r2SCAN+rVV10 run on GaSiSe (R-3m) finished: unit cell volume (hexagonal axes) = 417.1 Å³, number of formula units Z = 6, volume per atom = 23.17 Å³
DFT-PBEsol run on Mn₂ZnO₆ (P-31m) finished: unit cell volume = 85.43 Å³, number of atoms in the cell = 9
PET-MAD-S 1.6+D3(BJ) (machine-learned potential) run on Ag5FCl4 (I4/mmm) finished: unit cell volume (Z = 2) = 419.3 Å³, volume per atom = 20.97 Å³
PET-OMat-S (machine-learned potential) run on Hf₂TaNiSi₄ (Pmm2) finished: unit cell volume = 126.3 Å³, number of atoms in the cell = 8
r2SCAN+rVV10 run on LiSb₃O₄Cl₂ (Amm2) finished: unit cell volume (20 atoms) = 323.8 Å³
PET-OMat-S (machine-learned potential) run on FeSb₂ (Pnnm) finished: unit cell volume = 122.6 Å³, number of formula units Z = 2
N12 run on BaGa2Te4 (P4/nbm) finished: unit cell volume = 485.2 Å³, number of formula units Z = 2
PET-OMat-S (machine-learned potential) run on NaBaAs (F-43m) finished: unit cell volume (Z = 4) = 427.5 Å³
DFT-r2SCAN run on BaAsPN₄ (Cc) finished: unit cell volume = 402.9 Å³, number of formula units Z = 4
DFT-HSE06 run on ordered Sc₀.₆₂₅Ga₀.₃₇₅N (C222) finished: unit cell volume (32 atoms) = 342.4 Å³
MACE-MPA-0 (machine-learned potential) run on Y₂Au₆Al (C2/m) finished: unit cell volume = 370.4 Å³, number of formula units Z = 2
PET-MAD-S 1.6+D3(BJ) (machine-learned potential) run on BeNbOsGa (F-43m) finished: unit cell volume = 222.0 Å³, number of atoms in the cell = 16
DFT-r2SCAN run on PtGe₂O₆ (P-31m) finished: unit cell volume = 87.12 Å³, number of atoms in the cell = 9
MACE-MPA-0 (machine-learned potential) run on LiNbO3-type ZnGeO3 (R3c) finished: unit cell volume (hexagonal axes) = 298.3 Å³, number of formula units Z = 6
DFT (LDA) run on NiCuS₂ (P-4m2) finished: unit cell volume = 62.15 Å³, number of formula units Z = 1
r2SCAN+U run on WO₃ (C2) finished: unit cell volume (Z = 6) = 334.6 Å³
DFT-HSE06 run on KBiZn₂Te₄ (P-3m1) finished: unit cell volume = 265.5 Å³, number of formula units Z = 1, volume per atom = 33.19 Å³
DFT (LDA) run on SnGe₂Si₃N₈ (Pm) finished: unit cell volume = 164.6 Å³, number of formula units Z = 1
rigid-ion Morse (force field) run on ordered Sn₀.₅Ge₀.₂₅Si₀.₂₅O₂ (Pmmm) finished: unit cell volume = 124.3 Å³, number of atoms in the cell = 12
rVV10 run on HfSSe (Cm) finished: unit cell volume (Z = 8) = 583.8 Å³
PET-OMat-S (machine-learned potential) run on HfZr₃Ir₄Sb₄ (P-42m) finished: unit cell volume = 262.8 Å³, number of formula units Z = 1
r2SCAN+U run on TlIn₂NpBr₆ (R3) finished: unit cell volume (hexagonal axes) = 1197 Å³, number of atoms in the cell = 30
PET-OMat-S (machine-learned potential) run on ordered In₀.₂₅Ga₀.₇₅P₀.₅Sb₀.₅ (Cc) finished: unit cell volume (32 atoms) = 856.0 Å³
DFT-PBEsol run on ε-LiV₂O₅ finished: unit cell volume (16 atoms) = 183.6 Å³
DFT-PBEsol run on CaBi₂O₄ (Fd-3m) finished: unit cell volume (Z = 8) = 969.3 Å³
DFT-r2SCAN run on RbCuCrF₆ (C2) finished: unit cell volume (36 atoms) = 537.5 Å³, volume per atom = 14.93 Å³
DFT-PBE run on MnV₂C₂ (Pbam) finished: unit cell volume = 88.30 Å³, number of atoms in the cell = 10
r2SCAN+rVV10 run on Si₄O₈(O₂) (P1) finished: unit cell volume (Z = 1) = 197.8 Å³
MACE-MPA-0 (machine-learned potential) run on Ta₂O₅ (I4/mmm) finished: unit cell volume = 265.5 Å³, number of atoms in the cell = 14
DFT (LDA) run on ScAl4GaN6 (P3m1) finished: unit cell volume = 131.8 Å³, number of atoms in the cell = 12
DFT-r2SCAN run on ThCr2Si2-type BaCo₂As₂ finished: unit cell volume (10 atoms) = 197.7 Å³
DFT-r2SCAN run on HfNb2Fe (Cmcm) finished: unit cell volume (16 atoms) = 277.4 Å³, volume per atom = 17.34 Å³